Calculated properties

Within r²SCAN+D3(BJ), NbP2 (P6/mmm, hexagonal) is found to have a cell volume of 43.37 Å³ and a number of atoms in the cell of 3. Within DFT (PBEsol), CsCl-type CsI (Pm-3m, cubic) is found to have a cell volume of 91.94 Å³ and a number of atoms in the cell of 2. Within PET-OMAD-S (machine-learned potential), La2BiGaBr3 (P4/mmm, tetragonal) is found to have a cell volume (Z = 1) of 227.0 Å³. Within HSE06+D3, AlSiCN (P3m1) is found to have a cell volume of 40.44 Å³, a number of atoms in the cell of 4 and a volume per atom of 10.11 Å³. AuZn4Ga (P4/mmm, tetragonal) was studied in r²SCAN+SOC, where its cell volume (Z = 1) equals 92.64 Å³. Within PBEsol+D3(BJ), SrGa3Si (I4mm, tetragonal) is found to have a cell volume (Z = 2) of 194.6 Å³. MgHg2Cd2Te5 (R3m) was studied in DFT (PBEsol), where its cell volume (hexagonal axes) equals 2054 Å³ and its number of formula units Z equals 6. PtSe2 (P-3m1, trigonal) was studied in HSE06 hybrid DFT (remark: it relaxed far from the starting structure), where its cell volume (3 atoms) equals 76.17 Å³ and its volume per atom equals 25.39 Å³.